DFT results

* tetragonal SrMoO4(001)/cubic GaAs(100) junction: r2SCAN+rVV10 work of separation 0.807 J/m², shortest distance across 2.08 Å, interface dipole -1.08 eV
* monoclinic HfO2 (P21/c), Ca on Hf's site next to Lu on Hf's site: HSE06 (remark: the host may rearrange around Ca_Hf–Lu_Hf(+2); the host may rearrange around Ca_Hf(0)) binding energy (positive if they attract) (Ca_Hf(0) + Lu_Hf(+1) + h⁺ → Ca_Hf–Lu_Hf(+2)) 1.02 eV
* Cs2LiScBr6 (R-3m): r2SCAN+rVV10 field gradient Vzz (Sc) -0.127 ×10²¹ V/m², field gradient's asymmetry (Sc) 0.00, quadrupole coupling size (Sc) 0.676 MHz, highest NQR line (Sc) 0.145 MHz
* KHgPd2F8 (P-1): r2SCAN magnetisation 0.063 T, spin polarisation at Fermi level -100 %
* YSc2Rh9 (R-3m): r2SCAN electrons per atom (filled shells, Y 4d) 1.9, band centre from the Fermi level (filled shells, Y 4d) -2.63 eV, electrons per atom (filled shells, Sc 3d) 1.7, band centre from the Fermi level (filled shells, Sc 3d) -2.14 eV, electrons per atom (filled shells, Rh 4d) 8.3, band centre from the Fermi level (filled shells, Rh 4d) -2.70 eV
* Mg8Ag6In (R-3): r2SCAN electrons per atom (filled shells, Ag 4d) 9.9, band centre from the Fermi level (filled shells, Ag 4d) -5.38 eV, electrons per atom (filled shells, In 5s) 1.6, band centre from the Fermi level (filled shells, In 5s) -5.64 eV, electrons per atom (filled shells, In 5p) 3.1, band centre from the Fermi level (filled shells, In 5p) -2.69 eV
* CaLa2O4 (Fd-3m): r2SCAN+D3(BJ) lowest optical phonon at the zone centre (negative if imaginary) 45.36 cm⁻¹, mean electronic relative permittivity 3.629, long-wavelength refractive index (mean over directions) 1.905, birefringence (extraordinary less ordinary index) 0.000
* ScAu6Zn6 (Immm): r2SCAN unscreened plasma energy of free electrons 4.95 eV, least unscreened plasma energy over polarisations 4.74 eV, plasmonic quality −ε1/ε2 at 633 nm 0.69, sunlight absorbed by an opaque piece 28 %, daylight through a 10 nm film 24 %, width of hyperbolic range 0.00 eV
* AuF2 (Cmce): HSE06+D3(BJ) (remark: doubtful: a missing or small moment may come from starting with too little spin, or none) calculated band gap 0.0 eV
* Pb2Cd2SnS5 (I4mm): GAM mean electron effective mass 0.40 electron masses
* MgAl2Te4 (I-4), T = 600 K: r2SCAN+rVV10 median free path (heat carriers) 35 nm, median speed (heat carriers) 1.8 km/s, median lifetime (heat carriers) 17 ps
* Zr3Cr2Mn7 (R-3m): r2SCAN plasma frequency 2.53 eV, rms Fermi velocity 2.31 ×10⁵ m/s, resistivity times mean free path 19.2 ×10⁻¹⁶ Ω m², lowest plasma frequency 2.43 eV, highest plasma frequency 2.58 eV, resistivity times mean free path along best axis 17.9 ×10⁻¹⁶ Ω m²